Simulation summary

- PbTh(PO₄)₂ (P1̄): DFT-r2SCAN electrons per atom (filled shells, Th 5f) 0.5, band centre from the valence band top (filled shells, Th 5f) -2.78 eV, electrons per atom (filled shells, P 3p) 1.0, band centre from the valence band top (filled shells, P 3p) -5.28 eV, electrons per atom (filled shells, O 2p) 4.9, band centre from the valence band top (filled shells, O 2p) -2.99 eV
- Gd₃BS₆ (Cmc2₁): DFT-r2SCAN electrons per atom (filled shells, Gd 5d) 1.7, electrons per atom (filled shells, Gd 4f) 7.1, band centre from the valence band top (filled shells, Gd 4f) -4.31 eV, electrons per atom (filled shells, B 2p) 2.2, electrons per atom (filled shells, S 3p) 4.6, band centre from the valence band top (filled shells, S 3p) -2.18 eV
- Li₃TlPa₄S₁₂ (Im3̄): DFT-r2SCAN electrons per atom (filled shells, Tl 6s) 1.9, band centre from the valence band top (filled shells, Tl 6s) -3.12 eV, electrons per atom (filled shells, Tl 6p) 0.7, electrons per atom (filled shells, Pa 6d) 2.7, electrons per atom (filled shells, Pa 5f) 1.7, band centre from the valence band top (filled shells, Pa 5f) -1.04 eV
- Tl3In3CrBr8 (C2/m): r2SCAN+U+rVV10 electrons per atom (filled shells, Tl 6s) 1.9, band centre from the valence band top (filled shells, Tl 6s) -4.59 eV, electrons per atom (filled shells, Tl 6p) 0.8, electrons per atom (filled shells, In 5s) 1.9, band centre from the valence band top (filled shells, In 5s) -2.82 eV, electrons per atom (filled shells, In 5p) 0.8
- MnSnTeO6 (P321): r2SCAN+U electrons per atom (filled shells, Mn 3d) 5.1, band centre from the valence band top (filled shells, Mn 3d) -2.06 eV, electrons per atom (filled shells, Sn 5s) 0.6, band centre from the valence band top (filled shells, Sn 5s) -7.84 eV, electrons per atom (filled shells, Sn 5p) 0.9, band centre from the valence band top (filled shells, Sn 5p) -5.36 eV
- Sr₃Fe₂O₇ (I4/mmm): r2SCAN+U electrons per atom (filled shells, Fe 3d) 5.6, band centre from the Fermi level (filled shells, Fe 3d) -6.01 eV, electrons per atom (filled shells, O 2p) 5.1, band centre from the Fermi level (filled shells, O 2p) -2.47 eV
- YPt₂Al (P6₃/mmc): DFT-r2SCAN electrons per atom (filled shells, Y 4d) 2.0, band centre from the Fermi level (filled shells, Y 4d) -2.91 eV, electrons per atom (filled shells, Pt 5d) 9.0, band centre from the Fermi level (filled shells, Pt 5d) -3.57 eV, electrons per atom (filled shells, Al 3p) 2.1, band centre from the Fermi level (filled shells, Al 3p) -3.67 eV
- NaBaUN3 (C2/c): DFT-r2SCAN electrons per atom (filled shells, Ba 5p) 5.9, band centre from the valence band top (filled shells, Ba 5p) -12.77 eV, electrons per atom (filled shells, U 6d) 2.3, band centre from the valence band top (filled shells, U 6d) -3.17 eV, electrons per atom (filled shells, U 5f) 2.7, band centre from the valence band top (filled shells, U 5f) -1.63 eV